Formula & Space group & Theory & Result \\
\hline
Hf & Fm-3m & PBEsol & cell volume 85.75 Å³; number of atoms in the cell 4; volume per atom 21.44 Å³ \\
NbZrSe2Te2 & P-3m1 & r²SCAN+rVV10 & cell volume 156.5 Å³; number of formula units Z 1 \\